Calculated properties

1. trigonal Cd5ZnS4Se2 (P3m1): PET-OMAD-S+D3(BJ) (machine-learned potential) atomic volume 24.1 Å3/atom